DFT results

We ran r²SCAN+rVV10 on NaIn2NpBr6 (space group R3) and found that its distance to the convex hull is 61 meV per atom, its energy of cohesion is 3.40 eV atom⁻¹, its theoretical density is 4.63 g/cm3 and its energy of formation including the spin-orbit interaction is -1.352 eV atom⁻¹.
When CB electrons in Ba2SrHf2O7 (space group I4/mmm) is calculated with HSE06 + spin-orbit coupling, the Seebeck coefficient at 600 K and a carrier concentration of 1e+18 cm⁻³ is -668 uV/K, the Seebeck coefficient at 600 K and a carrier concentration of 1e+19 cm⁻³ is -470 uV/K, the Seebeck coefficient at 600 K and a carrier concentration of 1e+20 cm⁻³ is -276 uV/K and the Seebeck coefficient at 600 K and a carrier concentration of 1e+21 cm⁻³ is -87 uV/K.
When CaAg2Al5 (space group Immm) is calculated with DFT-r2SCAN, the d_NN(Ag–Al) is 2.56 Å and the d_NN(Ca–Ag) is 3.17 Å.
We ran DFT-r2SCAN on MgBeSe2 (space group I-42d) and found that its wavenumber of the most intense Raman band is 178 cm^-1, its percentage of the total Raman spectral area in the strongest line is 43, its differential Raman cross section per unit volume of the strongest line is 100 ×10⁻⁹ per cm per sr, its total Raman scattering efficiency is 230 ×10⁻⁹ per cm per sr and its isotropic average of the electronic dielectric tensor is 4.94.
When LaMnN3 (space group P-1) is calculated with DFT-r2SCAN, the effective mass of electrons is 1.00 m_e.
When Ti4SnC2Sb (space group P-6m2) is calculated with DFT-r2SCAN, the d_NN(Ti–C) is 2.15 Å, the d_NN(Ti–Sb) is 2.88 Å and the d_NN(Ti–Sn) is 2.96 Å.
When the point defect Cl_O in cation-ordered rock-salt Li3NbO4 (Wyckoff site 24g, x = 0.12, y = 0.12, z = 0.64, growth conditions minimizing the defect's E_form) is calculated with r²SCAN with HSE06 band edges, the defect formation energy ΔH_D,q (q = 0, E_F = E_V) is 2.70 eV and the defect formation energy ΔH_D,q (q = -1, E_F = E_V) is 7.45 eV.
We ran r²SCAN with HSE06 band edges on Si on V's site in Mg2VN3 (space group Cmc21) (remark: further charges may be stable) and found that its zero-phonon line energy E_ZPL for capture of an electron by the defect with charge 0 is 2.19 eV, its Franck–Condon shift for electron capture at charge 0 is 0.55 eV, its average phonon energy ⟨ħω⟩ for electron trapping at a defect of charge 0 is 71 meV, its lower-bound estimate of the Huang–Rhys parameter S for electron trapping in charge state 0 is 7.8, its classical barrier for nonradiative electron capture in the 0 charge state is 1.21 eV and its luminescence peak if a centre of charge 0 captures an electron radiatively is 1.63 eV.
When Cs3OF (space group P21/m) is calculated with r²SCAN+rVV10, the d_NN(Cs–O) is 2.58 Å and the d_NN(Cs–F) is 2.82 Å.
When Hg3TeS2 (space group Cc) is calculated with r²SCAN + spin-orbit coupling (remark: The undoped crystal's own electrons and holes change the coefficient by 10 μV/K or more up to 10¹⁹ per cm³ at 300 K, up to 10²⁰ at 600 K and up to 10²⁰ at 900 K, and the second set's often at heavier doping and lower temperature too. Those values, of which some even have their sign reversed, hang on the gap, and on giving electrons and holes the same relaxation time. r2SCAN usually makes a gap too narrow), the undoped electrical conductivity over relaxation time at 300 K is 0.72 ×10¹⁸ per Ω m s, the undoped electrical conductivity over relaxation time at 600 K is 2.0 ×10¹⁸ per Ω m s and the undoped electrical conductivity over relaxation time at 900 K is 3.6 ×10¹⁸ per Ω m s.
We ran r²SCAN with HSE06 band edges on the point defect Cr_Sn in TiSnO4 (space group I4_1md) and found that its zero-phonon line energy E_ZPL for capture of an electron by the defect with charge 0 is 1.78 eV, its Franck–Condon shift for electron capture at charge 0 is 0.83 eV, its average phonon energy ⟨ħω⟩ for electron trapping at a defect of charge 0 is 76 meV, its lower-bound estimate of the Huang–Rhys parameter S for electron trapping in charge state 0 is 11.0, its classical barrier for nonradiative electron capture in the 0 charge state is 0.27 eV and its luminescence peak if a centre of charge 0 captures an electron radiatively is 0.95 eV.
When S (space group P2_1/c) (pressurized to 2 GPa) is calculated with GLLB-SC, the hole eff. mass (directional harmonic avg.) is 1.314 m_e.
When RbBa2CrBr8 (space group P2/m) is calculated with DFT-HSE06, the computed bandgap energy is 3.03 eV.
We ran r²SCAN + spin-orbit coupling on mobile holes (h⁺) in KCdSb (space group P4/nmm) (remark: The undoped crystal's own electrons and holes change the coefficient by 10 μV/K or more up to 10²⁰ per cm³ at 300 K, up to 10²⁰ at 600 K and up to 10²⁰ at 900 K, and the second set's often at heavier doping and lower temperature too. Those values, of which some even have their sign reversed, hang on the gap, and on giving electrons and holes the same relaxation time. r2SCAN usually makes a gap too narrow. HSE06 gives these bands a gap of 0.14 eV) and found that its maximum power factor divided by relaxation time at 300 K is 5.1 ×10¹⁰ W/(m K² s), its maximum power factor divided by relaxation time at 600 K is 18 ×10¹⁰ W/(m K² s) and its maximum power factor divided by relaxation time at 900 K is 31 ×10¹⁰ W/(m K² s).
When the (001) surface of HfAs2 (space group Pnma) (ending in As over Hf) is calculated with DFT-r2SCAN, the electron work function is 4.13 eV.
When mobile holes (h⁺) in SrIr2B2 (space group Fddd) is calculated with r²SCAN + spin-orbit coupling (remark: The undoped crystal's own electrons and holes change the coefficient by 10 μV/K or more up to 10²¹ per cm³ at 300 K, up to 10²¹ at 600 K and up to 10²¹ at 900 K, and the second set's often at heavier doping and lower temperature too. Those values hang on the overlap, and on giving electrons and holes the same relaxation time. r2SCAN can close a real gap. HSE06 gives these bands no gap), the maximum power factor divided by relaxation time at 300 K is 5.3 ×10¹⁰ W/(m K² s), the maximum power factor divided by relaxation time at 600 K is 14 ×10¹⁰ W/(m K² s) and the maximum power factor divided by relaxation time at 900 K is 20 ×10¹⁰ W/(m K² s).
When Ta6RhIr (space group Pm-3) is calculated with DFT-r2SCAN, the Ta 5d orbital occupancy per atom is 4.0, the occupied Ta 5d band center relative to the Fermi level is -2.54 eV, the Rh 4d orbital occupancy per atom is 8.1, the occupied Rh 4d band center relative to the Fermi level is -3.42 eV, the Ir 5d orbital occupancy per atom is 7.8 and the occupied Ir 5d band center relative to the Fermi level is -3.75 eV.
When FePtSbO6 (space group P-31c) (at 300 K) is calculated with r²SCAN+U, the phonon frequency at 50% of cumulative κ_lat (grain size 100 nm) is 104 cm^-1 and the phonon frequency at 90% of cumulative κ_lat (grain size 100 nm) is 287 cm^-1.
We ran r²SCAN+rVV10 on La6Sb3AsP2 (space group C2/m) and found that its reflectance (λ = 450 nm) is 37 %, its reflectance (λ = 550 nm) is 31 %, its reflectance (λ = 633 nm) is 33 % and its reflectance (λ = 650 nm) is 33 %.
When Nb4SiC3 MAX phase is calculated with DFT-r2SCAN, the volume per atom is 12.6 Å3/atom.
We ran r²SCAN + spin-orbit coupling on CB electrons in LiAgV2O4F4 (space group P2/c) (remark: The electrons are so heavy that they may hop rather than move in bands, which the calculation assumes) and found that its Seebeck coefficient at 900 K and a carrier concentration of 1e+18 cm⁻³ is -864 uV/K, its Seebeck coefficient at 900 K and a carrier concentration of 1e+19 cm⁻³ is -666 uV/K, its Seebeck coefficient at 900 K and a carrier concentration of 1e+20 cm⁻³ is -467 uV/K and its Seebeck coefficient at 900 K and a carrier concentration of 1e+21 cm⁻³ is -266 uV/K.
We ran r²SCAN+rVV10 on a substitutionally disordered alloy of Ge0.622Zn0.378Te (space group R3m) (remark: The semilocal gap was 0.06 eV narrower at other k-points than at the end members' valleys, so the gap is too wide by about that) and found that its E_f is -0.12 eV atom⁻¹.
When the (0001) surface of Fe2Si (space group P-3m1) (slab: large) is calculated with RPBE, the ΔE_ads(COOH) at the RPBE level is -0.77 eV, the ΔE_ads(HCOO) at the RPBE level is -1.91 eV and the difference in adsorption energies ΔΔE_ads(COOH − HCOO) at the RPBE level is 1.140 eV.
We ran r²SCAN+rVV10 with HSE06 band edges on the point defect V_Ge in ordered GeSe0.25S0.75 (space group P-1) (Wyckoff 2i, x = 0.24, y = 0.86, z = 0.37, growth conditions giving the defect its lowest formation energy) and found that its defect formation energy ΔH_D,q (q = +2, E_F = E_V) is 1.74 eV, its defect formation energy ΔH_D,q (q = +1, E_F = E_V) is 2.32 eV, its defect formation energy ΔH_D,q (q = 0, E_F = E_V) is 1.63 eV, its defect formation energy ΔH_D,q (q = -1, E_F = E_V) is 1.72 eV and its defect formation energy ΔH_D,q (q = -2, E_F = E_V) is 1.89 eV.
When RbPdAuCl6 (space group Cm) is calculated with r²SCAN+rVV10, the mean Bader charge on rubidium atoms is 0.86 e, the mean Bader charge on palladium atoms is 0.66 e, the mean Bader charge on gold atoms is 0.80 e and the mean Bader charge on chlorine atoms is -0.39 e.
When Mn2GaSi (space group P4/mmm) is calculated with DFT-HSE06, the N(E) within ~0.2 eV of E_F is 0.413 states/eV per atom, the spin polarisation of the electronic states near the Fermi level is -30.01 % and the maximum local spin moment is 4.249 μB.
When TlAcSeS (space group R3m) is calculated with r²SCAN+rVV10 shifted to the HSE06 gap, the RI (long-wavelength limit) is 2.54, the high-frequency dielectric constant is 6.45, the n at 589 nm is 2.74, the zero-frequency electronic birefringence Δn(0) is 0.015, the Δn at 589 nm is 0.015 and the E_onset (direct absorption, α = 1/μm) is 3.11 eV.
We ran DFT-r2SCAN on HgPbSe2 (space group P-4m2) (+3% (110) biaxial strain) and found that its strain energy is 2.987 meV per atom and its mean in-plane stress σ_∥ (positive = tensile) is 0.441 GPa.
We ran r²SCAN+U on Ba7Cr(BO3)6 (space group P-1) and found that its m*_h (5° off [101]) is 8.6 m_e, its m*_h (7° off [011]) is 16 m_e and its m*_h (12° off [110]) is 28 m_e.
We ran MACE-MPA-0 (machine-learned potential) on Cs2NaTa3O9 (space group P-3m1) and found that its min. optical phonon freq. at Γ (imag. as negative) is -189.1 cm^-1.
We ran DFT-HSE06 on P_i migration in ordered zinc-blende Si0.5Ge0.5 (space group F-43m) (-1 charge state) and found that its 3D migration barrier is 0.71 eV.
When RbK2SbF6 (space group R3) is calculated with r²SCAN shifted to the HSE06 gap, the RI (long-wavelength limit) is 1.51, the high-frequency dielectric constant is 2.28, the n at 589 nm is 1.53, the zero-frequency electronic birefringence Δn(0) is 0.029, the Δn at 589 nm is 0.032 and the ν_d is 42.